Computed values

crystal; symmetry; case; theory; remark; result; expt.
ordered Hg₀.₅Cd₀.₂₅Zn₀.₂₅Te; I-42m; -; r2SCAN+rVV10; -; "shear modulus G 16 GPa; Young's modulus E 42 GPa"; -
Ge₂PbSi; Cm; (010) face, 10.5 Å thick; DFT (PBE); doubtful: the gap is so narrow that the bands may be crossed or inverted; calculated Eg (direct) 0.046 eV; -
CdAl2Te4; P-3m1; -; DFT (r2SCAN); -; "energy separation to the next band at the valence band maximum 0.58 eV; minimum interband spacing to the next-higher band over near-edge electron states 0.40 eV; minimum VB1–VB2 splitting over states near the VBM 0.00 eV; electron effective mass averaged in the layer plane from r2SCAN 0.21 m0"; -
AgBiCl₄; -; two-dimensional structure, +4% uniaxial strain along the shortest lattice vector; DFT (LDA); doubtful; hole effective mass (harmonic mean over directions) 1.292 m0; -
akimotoite (MgO₃Si); R-3; -; DFT (PBE); -; calculated Eg (direct) 5.954 eV; MgO3Si (enstatite, Pbca): band gap 8.8 eV (300 K, normal-incidence specular reflectance)
NaAcO2; I41/amd; -; DFT (r2SCAN); -; mean atomic volume 18 A^3/atom; -
LiTiPtGa; F-43m; -; DFT (r2SCAN); -; mean atomic volume 14 A^3/atom; -
Ga2AlN3; Imm2; -; DFT (PBEsol); -; "lowest optical phonon frequency at Γ (imaginary shown as negative) 174.9 cm⁻¹; average κL at 300 K 116.8 W m⁻¹ K⁻¹; mean phonon thermal conductivity κph at 300 K, excluding phonon-isotope scattering 125.9 W m⁻¹ K⁻¹"; -
B₂CNi₂Y; I4/mmm; -; DFT (r2SCAN); -; mean atomic volume 11 A^3/atom; -
CsFeP; P4/nmm; double counting: fixed, kelvin: 600; PBEsol+DMFT at 600 K with a fixed double counting, paramagnetic; -; "DMFT spectral gap in the paramagnetic state 0.0 eV; DMFT mass enhancement 1/Z 1.8; electronic specific heat coefficient γ per formula unit from dynamical mean-field theory 14.4 mJ/(mol K²); largest long-time local moment (z component, paramagnetic DMFT) 0.9 μB; maximum DMFT instantaneous local moment √⟨m_z²⟩ 2.00 μB"; -
Ni₂Sb₂TiZn; P-4m2; -; DFT (PBE); -; "density 7.45 g/cm^3; ΔE vs. competing phases -63 meV per atom; atomisation energy per atom 3.97 eV atom⁻¹; density of states at the Fermi level 0.08 per eV per atom"; -
ordered In₀.₅Ga₀.₅AlO₃; R3; -; GW (G0W0@PBE); -; calculated Eg (direct) 5.418 eV; -
O₃Rb₂Se; P-3m1; -; r2SCAN+rVV10; -; mean atomic volume 21 A^3/atom; -
ordered Sc₀.₅In₀.₅N; R-3m; -; DFT (PBEsol); -; "lowest optical phonon frequency at Γ (imaginary shown as negative) 102.9 cm⁻¹; average κL at 300 K 9.070 W m⁻¹ K⁻¹; lattice thermal conductivity κ⊥ (normal to c) at 300 K 10.68 W m⁻¹ K⁻¹; c-axis lattice thermal conductivity at 300 K 5.850 W m⁻¹ K⁻¹; mean phonon thermal conductivity κph at 300 K, excluding phonon-isotope scattering 9.077 W m⁻¹ K⁻¹; average electronic part of the relative permittivity 9.934"; -
Zr2TlC; P63/mmc; -; DFT (r2SCAN); -; "density 8.93 g/cm^3; atomisation energy per atom 6.02 eV atom⁻¹; density of states at the Fermi level 0.28 per eV per atom"; density 9.17 g/cm³ (M2AX (211 MAX phase), theoretical density from lattice parameters)
CaPt₂Si; P6₂22; -; DFT (r2SCAN); -; "integrated solar absorptance A_sol of an optically flat surface 48 %; −ε1/ε2 at 800 nm 0.16; reflectivity R(λ = 800 nm) 55 %; light transmittance τv of a layer of thickness 10 nm under daylight illumination 35 %; reflectance difference between polarizations at 800 nm 2 points"; -